| compound | symmetry | system | experiment | method | remark | result |
|---|---|---|---|---|---|---|
| K2ReI6 | P21/c | - | - | r2SCAN+rVV10 | - | shear modulus μ 5.5 GPa; Young's modulus E 14.5 GPa; negative ratio of transverse to axial strain 0.33; ρ_calc 4.94 g/cm³; bulk modulus B 14.2 GPa; universal elastic anisotropy index 1.3 |
| Pb₅S₂Se₂Te | R3m | - | - | r²SCAN | - | E_form -0.64 eV/atom |
| AuRu₂Sc₃ | P3̄m1 | - | - | r2SCAN, with independent particles | - | imaginary part of the film's refractive index at 365 nm 2.68; index of refraction of the film at 365 nm 3.25 |
| Pm-3n Cr3Si(100) on P4/mbm Ta3B2(100) | - | - | - | r2SCAN+rVV10 | - | work of separation 5.28 J/m2; shortest nearest-neighbour distance across the interface 2.02 Å; contact potential difference Φ(film) − Φ(substrate) -0.55 eV |
| CaC2-III | C2/m | - | - | r²SCAN | - | bulk/shear modulus ratio 3.86; vl 6.02 km/s; S-wave velocity VS 2.64 km/s; mean sound speed 2.98 km/s; θD 351 K; minimum phonon thermal conductivity 0.98 W m-1 K-1 |
| Sn₄Cu | P4/nbm | - | - | PET-OMat-S (machine-learned potential) | - | bulk modulus B 45 GPa |
| amorphous Hf37La31Al25Si7 oxide | - | - | - | r2SCAN+rVV10 | a learned potential made the glass | harmonic lattice specific heat CV at 500 K 0.413 kJ/(kg K); harmonic lattice specific heat CV at 600 K 0.427 kJ/(kg K) |
| V₂ZrHf₂Se₁₀ | C2/m | - | - | rVV10 | - | near-Fermi-level density of states (DOS, window half-width ≈ 0.4 eV) 0.503 states/eV per atom; spin polarization near EF 67.45 %; maximum local spin moment 1.267 μ_B |
| ReLa₂O₅ | I4/m | temperature: 300, mass of: O, mass: 7.4 | - | Boltzmann equation in r2SCAN, with O's mass set to 7.4 | - | directionally averaged κL at 300 K from the r2SCAN phonon BTE with one element's mass altered 8.15 W m-1 K-1; maximum directional κL at 300 K from the r2SCAN phonon Boltzmann transport equation with one element's mass modified 8.23 W m-1 K-1; lattice thermal conductivity along the least conductive direction at 300 K (BTE, r2SCAN, one element's atomic mass modified) 8.10 W m-1 K-1; κ_lat anisotropy ratio (max/min) at 300 K from the r2SCAN phonon BTE with mass substitution on a single element 1.02; orientationally averaged lattice thermal conductivity κl at 300 K with monoisotopic elements and mass substitution on one species (Peierls–Boltzmann equation, r2SCAN) 8.15 W m-1 K-1; mean relative phonon linewidth at 300 K (BTE, r2SCAN, one element's mass changed) 2.08 % |
| Ga₃Mg₂Y | P3̄m1 | - | - | r²SCAN | - | mean net atomic charge of Y from Bader analysis 1.48 e; mean net atomic charge of Mg from Bader analysis 1.52 e; mean net atomic charge of Ga from Bader analysis -1.50 e |
| InAlS2 | C2/c | - | - | r²SCAN | - | elastic Debye temperature θD 194.7 K |
| Sn₂TeS₆ | P3̄1m | - | - | r2SCAN+rVV10 | - | V/N 23.8 Å^3/atom |
| Zr2RuIr3Si4 | P-4m2 | - | - | r²SCAN | - | Vzz at the Zr nucleus 2.76 ×10²¹ V/m²; asymmetry parameter of the electric field gradient at Zr 0.15; unsigned quadrupole coupling constant (QCC) of Zr 11.7 MHz; position of the highest-frequency peak in the zirconium NQR spectrum 3.50 MHz; Vzz at the Ru nucleus 7.32 ×10²¹ V/m²; asymmetry parameter of the electric field gradient at Ru 0.00 |
| RhNa₂O₂F | P3̄m1 | - | - | r2SCAN+D3(BJ) | - | V/N 10.9 Å^3/atom |
| F4̄3m AlP (110)/Fd3̄m La₂Hf₂O₇ (110) heterostructure | - | - | - | r2SCAN+rVV10 with HSE06 band edges | - | hole barrier from the film into the substrate 2.17 eV; electron barrier from the substrate into the film -1.47 eV |
| chalcopyrite AIS | I4̄2d | zirconium replacing indium, on 1 of 8 sublattice sites | undoped AgInS2 (chalcopyrite, I-42d): band gap = 1.9 eV (direct, at unspecified low temperature, electroreflectance) | HSE | doubtful: the moment doesn't fit the electron count, so bands are partly filled on this k-mesh | calculated widest DOS gap near the Fermi level EF 1.653 eV; calculated gap between the highest occupied and lowest unoccupied levels 0.000 eV; net spin magnetic moment per cell 0.750 μ_B; maximum local spin moment 0.369 μ_B |